[TM] Nb in Im-3m: unit cell volume (2 atoms) = 35.57 Å³
[PET-MAD-S 1.6 (machine-learned potential)] MgPd3N3F3 in Pm: volume of the unit cell (10 atoms) = 129.7 Å³
[optPBE-vdW] W2S3Te in Pm: unit cell volume = 126.6 Å³, number of atoms in the cell = 6
[r²SCAN+rVV10] hexagonal NbTe in P63/mmc: cell volume V (4 atoms) = 86.55 Å³
[r2SCAN meta-GGA] YBiGaSbO7 in Imma: unit-cell volume (Z = 4) = 546.9 Å³, volume per atom = 12.43 Å³
[DFT (PBEsol)] rhombohedral Ca2LaNbO6 in R-3: volume of the unit cell (hexagonal axes, Z = 3) = 426.7 Å³
[r2SCAN meta-GGA] orthorhombic LaCu2Si2 in Fmmm: volume of the conventional unit cell (20 atoms) = 340.6 Å³
[r2SCAN meta-GGA] monoclinic Rh2PdPtO4 in P2/m: volume of the conventional unit cell = 96.02 Å³, number of atoms in the cell = 8, volume per atom = 12.00 Å³
[DFT (PBEsol)] BiSb in R3m: cell volume V (hexagonal axes, Z = 3) = 202.4 Å³, volume per atom = 33.74 Å³
[MACE-MPA-0+D3(BJ) (machine-learned potential)] tetragonal Sc3In2N5 in I4/mmm: unit-cell volume (20 atoms) = 236.0 Å³
[DFT (PBEsol)] Ti4Ir3RhSb4 in P-43m: cell volume = 226.6 Å³, number of atoms in the cell = 12, volume per atom = 18.88 Å³
[DFT (PBEsol)] tetragonal YPS in P4/nmm: unit cell volume (6 atoms) = 111.9 Å³, volume per atom = 18.64 Å³
[r2SCAN meta-GGA] hexagonal Ba3Ag8 in P-6m2: conventional cell volume = 307.7 Å³, number of atoms in the cell = 11
[HSE06 hybrid DFT] Cu2MnTiS2Se2 in Fmm2 (remark: not the ground state): unit cell volume = 681.7 Å³, number of atoms in the cell = 32, volume per atom = 21.30 Å³
[r²SCAN+rVV10] orthorhombic Cu2SnTe2Se in Imm2: cell volume V (Z = 2) = 317.0 Å³, volume per atom = 26.42 Å³
[DFT (PBE)] monoclinic TaNbW2 in C2/c: unit-cell volume (16 atoms) = 271.2 Å³, volume per atom = 16.95 Å³
[r2SCAN meta-GGA] tetragonal La2P in I4/mmm: cell volume V = 328.9 Å³, number of atoms in the cell = 12, volume per atom = 27.41 Å³
[r²SCAN+rVV10] orthorhombic La3Fe2Ge2 in Immm: conventional cell volume (Z = 2) = 322.4 Å³
[r2SCAN meta-GGA] rhombohedral Ti4Mo in R-3m: unit cell volume (hexagonal axes) = 250.0 Å³, number of atoms in the cell = 15, volume per atom = 16.67 Å³
[DFT (PBE)] AuLi in P63/mmc: unit cell volume (Z = 2) = 76.20 Å³
[PET-MAD-S 1.6 (machine-learned potential)] Ga4Al3As7 in R3: conventional cell volume (hexagonal axes) = 960.1 Å³, number of formula units Z = 3, volume per atom = 22.86 Å³
[mBEEF] tetragonal HfZrV2Ge2 in I4mm: unit cell volume = 195.7 Å³, number of formula units Z = 2
[r2SCAN meta-GGA] LiNaAl2Se4 in Fmm2: volume of the conventional unit cell (32 atoms) = 790.4 Å³
[AM05] ZrTiNSe in R3m: unit-cell volume (hexagonal axes) = 169.3 Å³, number of formula units Z = 3, volume per atom = 14.11 Å³
[r²SCAN+rVV10] orthorhombic CrRuTe3 in Pmn21: conventional cell volume = 1829 Å³, number of atoms in the cell = 80
[r²SCAN+D4] AlB2-type LuB2 in P6/mmm: conventional cell volume (3 atoms) = 33.03 Å³
[r2SCAN meta-GGA] Cu2ZrGe in Cmcm: volume of the conventional unit cell (16 atoms) = 241.6 Å³, volume per atom = 15.10 Å³
[MACE-MPA-0 (machine-learned potential)] trigonal RbGaGeBr6 in P312: conventional cell volume = 340.7 Å³, number of formula units Z = 1
[r2SCAN meta-GGA] trigonal BaRhSiO6 in P312: unit cell volume (9 atoms) = 123.5 Å³
[r2SCAN meta-GGA] Ba2SrCaS4 in P2/m: volume of the conventional unit cell = 232.9 Å³, number of atoms in the cell = 8
[r²SCAN+rVV10] orthorhombic YRhGaSb3 in Cmce: unit cell volume = 1111 Å³, number of formula units Z = 8
[r2SCAN meta-GGA] tetragonal Mg3Pd4Pt2Cu3 in P-4m2: volume of the conventional unit cell (12 atoms) = 170.6 Å³